Computed values

compound; space group; system; lab value; method; remark; result
CuSeO4·5H2O; P-1; -; -; r2SCAN+rVV10; -; "logarithmic volume derivative of the magnetic moment 0.01; inverse volume compressibility 36.4 GPa"
In5Sn6; C2/m; -; -; DFT-r2SCAN; -; "reflectivity (450 nm) 81 %; reflectivity (550 nm) 80 %; reflectivity (633 nm) 80 %; reflectivity (650 nm) 80 %"
Mg2V3O8; C2/m; -; -; DFT-PBEsol; -; net magnetization 0.08 μB per atom
Cd5TeS4; I-4m2; -; -; HSE06 with spin–orbit coupling; -; undoped Seebeck coefficient at 900 K -414 μV K⁻¹
Bi2MgHfO6; R3; -; -; r2SCAN shifted to the HSE06 gap; -; "ordinary refractive index at 589 nm 2.34; refractive index along the c axis at 589 nm 2.29"
neodymium oxychloride; P4/nmm; Mg atom occupying a Nd lattice site; -; r2SCAN with HSE06 band edges; further charges may be stable; emission linewidth at room temperature for electron capture by the 0 charge state 0.64 eV
Ta3W2Mo2; P-1; -; -; r2SCAN+SOC; doubtful: it includes the strain energy of another functional's geometry; enthalpy of formation -0.09 eV atom⁻¹
HfP2O6F2; P-3m1; sheet, 3 layers; -; SevenNet-l3i5+D3(BJ) (machine-learned potential); -; cleaving energy 0.30 J m⁻²
MoTeS; P-3m1; -; -; Boltzmann equation in r2SCAN+rVV10; -; "fractional contribution of intermode tunnelling to κ_ph at room temperature from the phonon Boltzmann equation in r2SCAN 0.14 %; max-to-min anisotropy ratio of the phonon thermal conductivity at room temperature from r²SCAN BTE calculations 42.86; worst-direction phonon thermal conductivity k_ph at room temperature (Boltzmann transport, r2SCAN) 0.89 W/m·K; mean relative phonon linewidth at room temperature (BTE, r2SCAN) 0.35 %; mean κ_lat at room temperature obtained by solving the phonon Boltzmann equation with r2SCAN force constants 25.70 W/m·K"
tetrataenite (NiFe); -; -; Fe0.5Ni0.5 (alloy, Fm-3m): saturation moment per atom 1.56 μB (single crystal, 300 K, disordered, volume magnetization); DFT (LDA); -; net magnetization 1.48 μB per atom
Ti3InH; Pm-3m; -; -; DFT-r2SCAN; -; "avg. Bader vol. (Ti) 13.2 Å^3; avg. Bader vol. (In) 26.9 Å^3; avg. Bader vol. (H) 6.1 Å^3"
Hf4FeCo2; R-3m; -; -; DFT-r2SCAN; -; "ω_p 2.90 eV; root-mean-square Fermi velocity 3.14 ×10⁵ m/s; ρλ 20.1 ×10⁻¹⁶ Ω m²; minimum plasma energy ħω_p 2.81 eV; max. plasma freq. 2.95 eV; ρ_0λ along the best axis 19.7 ×10⁻¹⁶ Ω m²"